First-principles data

r2SCAN meta-GGA predicts that ZnAu₂LaSi [#119] has an electrons per atom (filled shells, La 5d) of 2.3, a band centre from the Fermi level (filled shells, La 5d) of -2.55 eV, an electrons per atom (filled shells, La 4f) of 0.2, a band centre from the Fermi level (filled shells, La 4f) of -1.88 eV, an electrons per atom (filled shells, Au 5d) of 9.6 and a band centre from the Fermi level (filled shells, Au 5d) of -5.38 eV.
r2SCAN meta-GGA gives cristobalite-type PNO [#24] (-1.6% uniaxial strain along [100]) a longest distance from P to its first shell of neighbours of 1.595 Å and a mean transverse strain of 0.057 %.
r2SCAN+rVV10 shifted to the HSE06 gap gives CuLi₄I₅ [#160] a refractive index at long wavelengths of 1.87, an electronic permittivity of 3.48, a refractive index at 589 nm of 1.91, a birefringence at long wavelengths of 0.017, a birefringence at 589 nm of 0.025 and a Abbe number of 25.
HSE06 hybrid DFT predicts that ZnHgSe₂ [#8] (at 4 GPa) has a calculated band gap of 1.06 eV.
HSE06 hybrid DFT predicts that P on Si's site in β-Si3N4 [P63/m] has a net spin moment (charge +1) of 0 μB and a net spin moment (charge -1) of 0 μB.
HSE06 hybrid DFT gives Nbᵢ in Nb₂O₁₃Se₄ [#7] a transition level above valence band (+5/+1) of 2.30 eV and a transition level below conduction band (+5/+1) of 1.41 eV.
r2SCAN+SOC predicts that holes in AlBa₂Te₄ [#11] (remark: The undoped crystal's own electrons and holes change the coefficient by 10 μV/K or more up to 10²⁰ per cm³ at 300 K, up to 10²¹ at 600 K and up to 10²¹ at 900 K, and the second set's often at heavier doping and lower temperature too. Those values, of which some even have their sign reversed, hang on the overlap, and on giving electrons and holes the same relaxation time. r2SCAN can close a real gap. HSE06 gives these bands no gap) has a highest power factor over relaxation time (300 K) of 2.7 ×10¹⁰ W/(m K² s).
r2SCAN meta-GGA gives Hf₂SiN [#194] a lowest optical phonon at the zone centre (negative if imaginary) of 69.06 cm⁻¹.
r2SCAN+rVV10 gives PdSiSe₃ [#12] a highest phonon frequency of 467 cm-1, a highest longitudinal phonon frequency at gamma of 467 cm-1, a mean phonon frequency of 197 cm-1, a Debye temperature of the mean phonon frequency of 377 K, a widest phonon gap of 88 cm-1 and a zero point energy of 36.6 meV/atom.
r2SCAN+U and HSE06 gives MgFe2PdO6 [R3] an electronic permittivity of 6.73, an ionic permittivity of 9.25, a refractive index of 2.59, a birefringence of 0.062, a reflectance below the gap of 0.197 and an electronic polarisability of 16.2 Å³ per formula unit.
r2SCAN+rVV10 predicts that antifluorite K2Se [Fm-3m] has a gap slope with pressure of 116 meV/GPa, a calculated gap slope with log volume of -2.16 eV, a calculated least direct gap slope with log volume of -3.03 eV and a hydrostatic bulk modulus of 18.6 GPa.
rSCAN predicts that AgYCaSrSe₄ [#10] (-1.6% biaxial strain in the (001) plane) has a calculated smallest direct gap of 1.623 eV.
r2SCAN meta-GGA gives Y4Ge3S12 [R3c] a distance to the next valence band of 0.00 eV.
WC predicts that Rb2MgCdF6 [Fm-3m] has a lowest optical phonon at the zone centre (negative if imaginary) of 53.98 cm⁻¹.
MACE-MPA-0 (machine-learned potential) gives CoMn₅ [#65] a volume of 11.0 Å³ per atom.
HSE06 hybrid DFT predicts that Al₄PtRh₃ [#47] (at 3 GPa) has a lowest optical phonon at the zone centre (negative if imaginary) of 100.1 cm⁻¹.
r2SCAN meta-GGA predicts that Ca₂CmNbO₆ [#7] has a field gradient Vzz (Nb) of -3.34 ×10²¹ V/m², a field gradient's asymmetry (Nb) of 0.60, a quadrupole coupling size (Nb) of 25.9 MHz and a highest NQR line (Nb) of 4.18 MHz.
PBE0+SOC gives HfCl₄ (hafnium(IV) chloride) [#141] a calculated band gap of 4.94 eV.
r2SCAN meta-GGA predicts that Ni₈Si₂Sb [#12] has a field gradient Vzz (Si) of -2.72 ×10²¹ V/m², a field gradient's asymmetry (Si) of 0.50, a field gradient Vzz (Sb) of 17.2 ×10²¹ V/m², a field gradient's asymmetry (Sb) of 0.42, a quadrupole coupling size (Sb) of 226 MHz and a highest NQR line (Sb) of 65.5 MHz.
r2SCAN meta-GGA predicts that Mg₅Ba [#191] has a unscreened plasma energy of free electrons of 4.38 eV, a least unscreened plasma energy over polarisations of 4.13 eV, a lowest plasmon of 9.43 eV, a plasmonic quality −ε1/ε2 at 633 nm of 0.99, a sunlight absorbed by an opaque piece of 29 % and a daylight through a 10 nm film of 27 %.
r2SCAN meta-GGA gives ZnZr₆O [#2] a reflectance (450 nm) of 55 %, a reflectance (550 nm) of 55 %, a reflectance (633 nm) of 57 % and a reflectance (650 nm) of 57 %.
r2SCAN meta-GGA gives GaP [Cmc21] a shear modulus (Hill average) of 58.25 GPa, a Young's modulus (Hill average) of 143.2 GPa, a highest zone-centre vibration of the computed cell of 375.2 cm⁻¹, a Poisson's ratio (Hill average) of 0.229, a longitudinal speed of sound in a polycrystal of 6.332 km/s and a transverse speed of sound in a polycrystal of 3.755 km/s. In the lab, GaP (F-43m) shows a shear modulus of 56.5 GPa, a Young's modulus of 140 GPa, a longitudinal speed of sound of 6.33 km/s and a transverse speed of sound of 3.75 km/s. In the lab, GaP (zincblende, F-43m) shows a Poisson's ratio of 0.307.
r2SCAN meta-GGA gives SnYF₇ (100) [#4] (outermost layer F, subsurface F and F) a surface energy of 0.69 J/m².
r2SCAN+rVV10 gives Sc₂Se₃ (scandium sesquiselenide) [#11] (at 600 K) a lattice thermal conductivity of 2.0 W/(m K), an isotopically pure lattice thermal conductivity of 2.1 W/(m K), a lattice thermal conductivity in 100 nm grains of 1.6 W/(m K), a lattice thermal diffusivity of 1.2 mm²/s, an isochoric heat capacity of 1.68 MJ/(m³ K) and a heat capacity weighted anharmonic linewidth percent of frequency of 3.3.